Computed values

crystal	space group	system	functional	average volume per atom [Å3/atom]
CoCuNi₂Pd₄	P4mm	+2% biaxial strain in the (001) plane	SevenNet-0 (machine-learned potential)	14
FGeSr	R3̄m	-	PBEsol	20
LaFeSi	P4/nmm	-	PBEsol	19
ordered Ba₀.₅Sr₀.₅TiO₃	Pmm2	-	MACE-MPA-0+D3(BJ) (machine-learned potential)	13
AsNdOZn	P4/nmm	-	r2SCAN	18
P₃S₂Se₄Sn₆	C2/m	-	BEEF-vdW	26
CoCuSi₂Y	I4̄m2	-	r2SCAN	15
CaPd₂Ti	P4/mmm	-	r2SCAN	19